| Crystal | Space group | Theory | Result |
|---|---|---|---|
| La2Y2Hf3 | Amm2 | hybrid DFT (HSE06) | cell volume (28 atoms) 819.9 Å³; volume per atom 29.28 Å³ |
| tetragonal VZn3Cu2 intermetallic | P4/mmm, no. 123 | DFT (r2SCAN) | cell volume V 76.34 Å³; number of formula units Z 1 |
| monoclinic silver copper iodide (AgCu5I6) | Pm, no. 6 | GFN1-xTB (tight binding) | unit cell volume 367.6 Å³; number of formula units Z 1; volume per atom 30.64 Å³ |
| C15 TaV2 | Fd-3m | DFT (LDA) | unit cell volume 340.2 Å³; number of atoms in the cell 24 |